DFT results

## MgPb$_{4}$S$_{3}$Se$_{2}$ (space group Cm, #8)
GGA-PBE results
unit cell volume (Z = 2): 532.3 Å³
volume per atom: 26.62 Å³

## NaBH3 (space group C2/m)
PBE0 results
conventional cell volume: 193.8 Å³
number of formula units Z: 4

## Mg-Zr-Ag compound Mg$_{4}$ZrAg$_{5}$ (space group P4/mmm, #123)
r²SCAN results
volume of the unit cell: 183.0 Å³
number of formula units Z: 1

## Zr-Fe-Pd compound Zr$_{2}$FePd$_{3}$ (space group R$\bar{3}$m, #166)
EAM (force field) results
cell volume V (hexagonal axes, 18 atoms): 300.3 Å³

## Sc$_{2}$ZrNiCu$_{2}$Al$_{3}$ (space group Amm2, #38)
r²SCAN results
cell volume: 292.4 Å³
number of formula units Z: 2
volume per atom: 16.24 Å³

## calcium zirconium tin oxide Ca$_{2}$ZrSnO$_{6}$ (space group P4/mmm, #123)
rigid-ion Morse (force field) results
unit cell volume (10 atoms): 135.3 Å³

## ZnPbSi$_{4}$N$_{2}$ (space group P$\bar{6}$m2, #187)
r2SCAN+rVV10 results
conventional cell volume (Z = 1): 130.1 Å³

## gadolinium nickel boride GdNi$_{3}$B$_{2}$ (space group P6/mmm, #191)
r²SCAN results
unit-cell volume: 66.84 Å³
number of atoms in the cell: 6
volume per atom: 11.14 Å³

## Tl2O (space group R-3m)
r²SCAN results
volume of the unit cell (hexagonal axes): 430.4 Å³
number of atoms in the cell: 18
volume per atom: 23.91 Å³

## Cd2MgS3 (space group Imm2)
LDA results
unit cell volume (12 atoms): 284.6 Å³

## strontium platinum hydride Sr$_{2}$PtH$_{4}$ (space group I4/mmm, #139)
vdW-DF3-opt1 results
unit cell volume: 197.4 Å³
number of formula units Z: 2

## Ca$_{3}$NF$_{3}$ (space group Pm$\bar{3}$m, #221)
r2SCANh results
unit-cell volume (7 atoms): 108.9 Å³

## Y-Co-Zn compound YCoZn$_{4}$ (space group F$\bar{4}$3m, #216)
GGA-PBEsol results
unit cell volume: 357.6 Å³
number of formula units Z: 4

## Pd8InSb2 (space group C2/m)
r²SCAN results
cell volume: 368.3 Å³
number of atoms in the cell: 22

## SrC$_{2}$-II
RPBE results
unit cell volume: 245.8 Å³
number of atoms in the cell: 12

## Ag2CoAlF7 (space group C2/c)
r2SCAN+U results
unit cell volume (44 atoms): 556.2 Å³
volume per atom: 12.64 Å³

## SnSF$_{2}$ (space group P4/nmm, #129)
r2SCAN+rVV10 results
unit cell volume (32 atoms): 642.9 Å³

## gold gallium telluride AuGaTe$_{2}$ (space group I$\bar{4}$2d, #122)
r2SCAN+SOC results
conventional cell volume: 479.4 Å³
number of formula units Z: 4
volume per atom: 29.96 Å³

## akimotoite (MgSiO$_{3}$)
rigid-ion Morse (force field) results
unit cell volume (hexagonal axes): 277.7 Å³
number of atoms in the cell: 30

## molybdenum manganese silicide Mo$_{3}$MnSi$_{8}$ (space group C2/m, #12)
r²SCAN results
volume of the unit cell: 311.3 Å³
number of formula units Z: 2

## InBS3 (space group C2/c)
r2SCAN+rVV10 results
unit cell volume (40 atoms): 770.4 Å³
volume per atom: 19.26 Å³

## NaCl-type GdN
AM05 results
unit-cell volume (Z = 4): 119.5 Å³

## silver chromium tin selenide AgCrSnSe$_{4}$ (space group Imma, #74)
GGA-PBEsol results
conventional cell volume: 645.6 Å³
number of atoms in the cell: 28

## RbVO3 (space group P4mm)
r2SCAN+rVV10 results
unit cell volume (5 atoms): 71.45 Å³